Simulation summary

Sc$_2$CoZn [Cmcm, No. 63] / DFT (r2SCAN) / mean-field ordering temperature: 493 K / Θ$_{CW}$: 493 K
Zr$_2$Mo$_3$Co [P6$_3$/mmc, No. 194] / r2SCAN with spin–orbit coupling / orbital magnetic moment of zirconium with spins along the a axis: 0.000 μB / orbital magnetic moment of cobalt with spins along the a axis: 0.088 μB / orbital contribution to the Zr magnetic moment with spins oriented along the c axis: -0.002 μB / orbital contribution to the Co magnetic moment with spins oriented along the c axis: 0.077 μB
Ga2O3, neutral O vacancy (on the site with bonds of Ga 1.87, Ga 2.01, Ga 2.08, Ga 2.08 Å), β-phase, charge 0 / CCSD(T) embedded in RPA+ (remark: this method missed its lab check) / E$_f$ relative to half a free O$_2$ molecule: 5.56 eV
HfZrRhCu [Amm2] / DFT (r2SCAN) / CIELAB lightness: 77 / a* coordinate in CIELAB color space: 2 / b* coordinate in CIELAB colour space: 4 / colour coordinate C* (CIELAB): 4